{"compound": "BaNiF₄", "space_group": "Cmc2₁", "method": "r2SCAN+U", "phonon mean free path at 50% cumulative lattice thermal conductivity at 300 K (BTE, r2SCAN+U) [nm]": 18.2, "r2SCAN+U BTE 4ph share of heat-carrying phonon scattering at T = 300 K [%]": 16.8}
{"compound": "Cs₄KNiO₄", "space_group": "Pbca", "method": "r2SCAN+U", "phonon mean free path at 50% cumulative lattice thermal conductivity at 300 K (BTE, r2SCAN+U) [nm]": 5.6, "r2SCAN+U BTE 4ph share of heat-carrying phonon scattering at T = 300 K [%]": 17.8}